Calculations on tetragonal CeYO2Te (space group I4mm) with r2SCAN meta-GGA yield a basal-plane hole effective mass of 17 m0 and a hole effective mass along the c axis of 20 m0.

Calculations on monoclinic AuCuF6 (space group C2) with SevenNet-l3i5 (machine-learned potential) yield an average volume per atom of 13.0 Å³ per atom.

Calculations on orthorhombic Ca4TeSeF4 (space group Cmmm) (+3% biaxial strain in the (001) plane, other dimensions held) with HSE06 hybrid DFT yield a mean nearest-neighbour distance of 2.561 Å, a smallest first-neighbour distance of fluorine of 2.367 Å and a longest F–X distance (X = first-shell neighbor) of 2.376 Å.

With r²SCAN with spin–orbit coupling, we obtain for tetragonal V4MoMn5 (space group P4/mmm) a magnetic polarization J (spin only) of 0.21 T.

With r²SCAN+rVV10, we obtain for trigonal RbGaZrCl6 (space group P-31c) a magnitude of the Ga quadrupole coupling constant of 4.00 MHz, a Ga NQR frequency ν_NQR (highest line) of 2.00 MHz, an electric field gradient (EFG) Vzz at zirconium nuclei of 0.143 ×10²¹ V/m², an asymmetry parameter of the electric field gradient at Zr of 0.00, a magnitude of the Zr quadrupole coupling constant of 0.608 MHz and a Zr NQR frequency ν_NQR (highest line) of 0.182 MHz.

With r2SCAN meta-GGA, we obtain for hexagonal YCoP (space group P63/mmc) an electric field gradient (EFG) Vzz at phosphorus nuclei of 2.82 ×10²¹ V/m² and an asymmetry parameter of the electric field gradient at P of 0.00.

With r2SCAN meta-GGA, we obtain for orthorhombic LaRu2GaC (space group Cmcm) a density of electronic states at εF of 0.85 per eV per atom.

Calculations on tetragonal Hf2Cu2GaSiAs2 (space group P-4m2) with HSE06 hybrid DFT yield an E_f of -0.60 eV atom⁻¹.

With r2SCAN meta-GGA, we obtain for hexagonal Sr2NiAgAs2 (space group P-6m2) a net spin moment of 0.02 μB/atom.

Calculations on the (110) surface of orthorhombic LiAg2VO4 (space group Pmn21) with r2SCAN meta-GGA yield a surface energy of 0.42 J/m2.

With HSE06 with spin–orbit coupling, we obtain for holes in triclinic BaAu2SnSe3S (space group P1) a 900 K Seebeck coefficient when doped to 1e+18 carriers per cubic centimeter of 560 uV/K, a 900 K Seebeck coefficient when doped to 1e+19 carriers per cubic centimeter of 363 uV/K and a 900 K Seebeck coefficient when doped to 1e+20 carriers per cubic centimeter of 176 uV/K.

With GGA-PBEsol, we obtain for tetragonal HgSn2Se3 (space group I4/mmm) an E_f of -0.33 eV atom⁻¹.

Calculations on orthorhombic Ta3CaN (space group Cmcm) with HSE06 hybrid DFT yield a DOS near EF (about ±0.2 eV) of 0.407 states/eV per atom.

Calculations on tetragonal K2ZrTaN6 (space group P4/mmm) (P4/mmm order with 67% unlike pairs) with PET-MAD-S 1.6 (machine-learned potential) yield an energy relative to the ordered Fm-3m structure of 18.37 meV/atom.

Calculations on the (201) surface of monoclinic AsTeSe4 (space group C2/m) (top layer a half-occupied layer of Te, then Se) with r²SCAN+rVV10 yield a surface energy of 0.31 J/m2.

Calculations on electron transport in orthorhombic Y3SbO7 (space group Cmcm) with HSE06 with spin–orbit coupling yield a (PF/τ)_max (300 K) of 3.0 ×10¹⁰ W/(m K² s), a (PF/τ)_max (600 K) of 8.0 ×10¹⁰ W/(m K² s) and a (PF/τ)_max (900 K) of 14 ×10¹⁰ W/(m K² s).